Computed values

ZnMnF6 [P-31c] by r2SCAN+U → Curie temperature 5.4 K, mean field temperature 7.1 K, Curie Weiss temperature 7.1 K, magnon bandwidth 2.0 meV, spin wave stiffness 4.7 meV Å², exchange stiffness 0.06 pJ/m [measured: ZnMnF6 (LiSbF6 type, R-3): Curie-Weiss temperature = 6 K; ZnMnF6 (R-3): Curie temperature = 9.5 K]
PbAcCuS3 [P21/m] by hybrid DFT (HSE06) → calculated band gap 2.32 eV
monoclinic nickel cobalt oxide Ni₄CoO₈ [#12] by r2SCAN+U → elastic constant (C44) 49.1 GPa, elastic constant (C55) 45.8 GPa, elastic constant (C66) 114 GPa, elastic constant (C15) 3.4 GPa, elastic constant (C25) -3.8 GPa, elastic constant (C35) 1.2 GPa
rhombohedral barium strontium telluride BaSrTe₂ [#166], neutral Ba interstitial (Baᵢ), 28-atom cell by DFT (r2SCAN) → largest shift of a host atom 2.880 Å
rhombohedral intermetallic Ba₃Pd₇In₂ [#166] by DFT (r2SCAN) → absorption of a small sphere in water (400 to 700 nm) 19 μm²/μm³, absorption of a small sphere in water (700 to 1350 nm) 6.8 μm²/μm³
hexagonal Li₂Ba₂SbAs [#187], O substitutional on Sb (O_Sb), in the growth that favours it most by r2SCAN+rVV10 with HSE06 band edges → formation energy with Fermi level at valence band top (charge +1) 0.85 eV
Mn2PtGe [P4/mmm], -2.4% uniaxial strain along [100] by DFT (r2SCAN) → lowest optical phonon at the zone centre (negative if imaginary) 100.5 cm⁻¹
Pb₀.₇₄₅Mg₀.₂₅₅S [#225], random solid solution by hybrid DFT (HSE06) → calculated band gap 1.57 eV